| Crystal | Symmetry | Theory | Result |
|---|---|---|---|
| monoclinic indium antimonate | P2/c | DFT (r2SCAN) | volume of the unit cell 145.0 Å³; number of atoms in the cell 12 |
| triclinic Ca$_{2}$ZrTiGe$_{2}$O$_{10}$ | P-1 | DFT (r2SCAN) | volume of the unit cell 202.2 Å³; number of formula units Z 1 |
| tetragonal Ba$_{5}$Bi$_{2}$OSe | P4/mmm | SG4 | volume of the unit cell 329.5 Å³; number of atoms in the cell 9 |
| hexagonal CuScTe$_{2}$ | P6$_{3}$mc | hybrid DFT (HSE06) | volume of the unit cell 213.0 Å³; number of formula units Z 2 |